| Compound | Space group | System | Method | Remark | Result |
|---|---|---|---|---|---|
| Heusler Co2FeSi | - | - | HSE06 | - | theoretical energy gap for one spin direction 1.97 eV |
| NbTeSe2 | #10 | - | r2SCAN+rVV10 | - | average Nb Bader charge 1.56 e; average Te Bader charge 0.02 e; average Se Bader charge -0.79 e |
| C4H3N3 | #7 | +3% axial strain in the [001] direction | rVV10 | - | total energy per atom referenced to zero strain 1.536 meV atom⁻¹; uniaxial stress (tension positive) 1.452 GPa |
| TaMnPd6 | #123 | - | r2SCAN | - | wavenumber of the lowest-lying optical phonon at the Brillouin zone centre (negative if imaginary) 105.4 cm^-1 |
| Y3ZrS6 | #148 | - | r2SCAN | - | worst-axis resistivity scaling figure of merit ρ0 × λ 946 ×10⁻¹⁶ Ω m²; spin polarization of the current 99 % |
| Mg2Cd2CoCu3 | #123 | 2/2 superlattice | r2SCAN | - | average DOS within approximately ±0.4 eV of the Fermi level 0.340 states/eV per atom; spin polarization near the Fermi level -14.85 % |
| LaGa2 (10-11) (P6/mmm) on a ScAlN2 (110) (Pmc2_1) [wurtzite (10-10)] substrate | - | - | r2SCAN+rVV10 | this method failed a lab check: work of separation | interface separation energy 1.47 J/m² |
| Sn2CN2O | Pccn | Cl substituting for O, 1 in 8 | r2SCAN | - | net spin magnetisation per cell 1 μ_B; maximum site-projected spin moment 0.071 μ_B |
| La4O4ICl3 | P4mm | - | r2SCAN+rVV10 | - | energy above the hull (EAH) 12 meV atom⁻¹; cohesive energy 6.26 eV per atom; mass per unit volume 5.62 g/cm³; spin-orbit-corrected formation energy per atom -3.450 eV per atom |
| C18H11N3O2 | P1 | - | r2SCAN+rVV10 | - | energy spacing of the two uppermost valence bands 0.03 eV |
| indium-gallium-zinc-oxygen glass (14.3 at.% In, 14.3 at.% Ga, 14.3 at.% Zn and 57.1 at.% O) | - | O-site Si, site-averaged, E_F at the VBM, chemical potentials referenced to elemental Si and molecular O2 | r2SCAN | the same calculation in HSE06 failed its lab check; a learned potential made the glass; only 1 of 6 sites gave a value | E_f (q = -2) 9.90 eV |
| stannite CuZn2InSe4 | - | - | r2SCAN | - | shear modulus 27 GPa; E 70 GPa |